Simulation summary

Q: What does r2SCAN+SOC give for Mo$_{3}$V (Immm)?
A: The cell volume V is 120.0 Å³ and the number of formula units Z is 2.

Task: estimate the PBEsol result for Au$_{2}$BaSi$_{2}$Sr (P$\bar{6}$m2).
Answer: volume of the conventional unit cell 600.3 Å³, number of formula units Z 4 and volume per atom 25.01 Å³

Q: What does SevenNet-l3i5 (machine-learned potential) give for CoMn$_{2}$Pt (P4/mmm)?
A: The unit cell volume is 54.62 Å³ and the number of atoms in the cell is 4.

Task: estimate the GFN1-xTB (tight binding) result for AsIn$_{7}$P$_{6}$ (Imm2).
Answer: conventional cell volume 750.5 Å³, number of atoms in the cell 28 and volume per atom 26.80 Å³

Q: What does PBEsol give for O$_{8}$P$_{2}$RbTa (C2/m)?
A: The cell volume V is 384.8 Å³, the number of formula units Z is 2 and the volume per atom is 16.03 Å³.

Task: estimate the PBEsol result for GePtSr$_{2}$ (R3m).
Answer: unit-cell volume (hexagonal axes, 12 atoms) 395.2 Å³ and volume per atom 32.93 Å³

Q: What does MACE-MPA-0+D3(BJ) (machine-learned potential) give for Hf$_{2}$S$_{8}$TiZr (P2/m)?
A: The volume of the unit cell is 254.0 Å³ and the number of atoms in the cell is 12.

Q: What does PET-OMAD-S (machine-learned potential) give for Pb$_{7}$S$_{5}$Se$_{2}$ (R3m)?
A: The unit cell volume (hexagonal axes, Z = 3) is 1150 Å³.